Calculated properties

[r²SCAN] Sb4O5Br2 (space group #14) (remark: without LO-TO splitting): highest optical phonon frequency at Γ = 830 cm^-1
[r²SCAN] MgMnNi2C (space group #123): calculated band gap Eg = 0.00 eV
[r²SCAN] TiSnO4 (space group #109): high-frequency relative permittivity = 5.36, ε_ion = 94.8, refractive index (RI) = 2.32, refractive index anisotropy (Δn) = 0.152, normal-incidence reflectivity from ε∞ = 0.157, high-frequency polarizability α∞ = 9.57 Å³ per formula unit
[QSGW] MgCN2 (space group P63/mmc), +6.75% shear strain between [1-100] and [0001]: calculated lowest direct bandgap = 7.145 eV
[HSE] IrWTe4 (space group #8): max. abs. magnetic moment per W atom (within atomic spheres) = 0.64 Bohr magnetons
[r²SCAN] rock-salt tantalum carbide (space group #225), isolated Ni solute atom (remark: it replaces C): solution energy E_sol at solute saturation = 2.07 eV, volume change = 7.1 Å³ per solute atom
[r2SCAN + spin-orbit coupling] Ca4Al2Si2O11 (space group #5), electron carriers: S (900 K, doping 1e+18 cm⁻³) = -565 μV/K, S (900 K, doping 1e+19 cm⁻³) = -368 μV/K, S (900 K, doping 1e+20 cm⁻³) = -188 μV/K, S (900 K, doping 1e+21 cm⁻³) = -83 μV/K
[HSE] Ag3PO4 (space group P-43n), +0.8% uniaxial strain along [001]: strong-absorption edge at α = 10 × 10⁴ cm⁻¹ = 5.185 eV, 589 nm reflectivity = 8.672 %, refractive index n (λ = 589 nm) = 1.835, optical constant k at λ = 589 nm = 0.008, refractive index n (λ = 193 nm) = 2.163, optical constant k at λ = 193 nm = 0.457 [lab value: unstrained Ag3PO4 (cubic H2_1, P-43n): refractive index = 1.975 (at 589 nm)]
[GGA-PBEsol] ordered Sc0.5In0.5N (space group #166): E_form = -0.94 eV/atom
[r²SCAN] BaCu3Zn (space group #11): abs. cross section per particle volume (small sphere in water, 400–700 nm) = 24 μm²/μm³, abs. cross section per particle volume (small sphere in water, 700–1350 nm) = 4.0 μm²/μm³
[r2SCAN+rVV10] antifluorite sodium telluride: bulk modulus B0 = 22 GPa
[r²SCAN] Y3NiRh2In3 (space group #189): dip position in the reflection spectrum = 650 nm, R_min at the reflectivity dip = 48 %